First-principles data

Crystal; Space group; Theory; Result
CaMg11Al; C2/m; r²SCAN; "Bader partial charge averaged over Ca sites 1.32 e; Bader partial charge averaged over Mg sites 0.69 e; Bader partial charge averaged over Al sites -4.92 e"
CaIr2C2; Fddd; LDA; calculated energy band gap 0.00 eV
B1 NaI(100) deposited on tetragonal Cu2HgSiTe4(001); -; r2SCAN+rVV10; "separation work 0.334 J/m2; shortest nearest-neighbour distance across the interface 2.78 Å; dipole potential step across the interface -0.671 eV"
C8H18I4Si2; P-1; r2SCAN+rVV10; "conduction-band effective mass at 2° from [101] 0.28 m0; conduction-band effective mass at 12° from [10−1] 1.8 m0; electron effective mass at 7° from the normal to the ac plane 15 m0"